First-principles data

Ba3P14 [R32] was studied in r²SCAN+rVV10, where its energy of formation equals -0.5 eV per atom.
Within PBE, K₃ICl₄ [P3̄m1, no. 164] is found to have an energy of formation of -1.6 eV per atom.